Computed values

[derived from DFT (r2SCAN)] chalcopyrite zinc germanium diphosphide: r2SCAN mean-field band gap underlying one-shot GW = 1.43 eV
[DFT (r2SCAN)] Mn2 O6 Sb1 Sc1 (space group P1), start: r²SCAN: r2SCAN mean-field band gap underlying one-shot GW = 1.76 eV
[derived from DFT (r2SCAN)] Fe1 P1 Se1 (space group P21/c): r2SCAN mean-field band gap underlying one-shot GW = 1.20 eV